## Sr2Pt4AuSb3 [P-4m2]
r²SCAN results
volume-normalised absorption cross-section of a small spherical particle in water over 400–700 nm: 22 μm²/μm³
volume-normalised absorption cross-section of a small spherical particle in water over 700–1350 nm: 8.0 μm²/μm³

## tetragonal NdRu2Ge2 [I4/mmm, #139]
r²SCAN results
volume-normalised absorption cross-section of a small spherical particle in water over 400–700 nm: 17 μm²/μm³
volume-normalised absorption cross-section of a small spherical particle in water over 700–1350 nm: 7.8 μm²/μm³

## hexagonal HfTiSnC [P63mc, #186]
r²SCAN results
volume-normalised absorption cross-section of a small spherical particle in water over 400–700 nm: 13 μm²/μm³
volume-normalised absorption cross-section of a small spherical particle in water over 700–1350 nm: 6.8 μm²/μm³

## ScHf4N5 [R-3m]
r²SCAN results
volume-normalised absorption cross-section of a small spherical particle in water over 400–700 nm: 68 μm²/μm³
volume-normalised absorption cross-section of a small spherical particle in water over 700–1350 nm: 0.77 μm²/μm³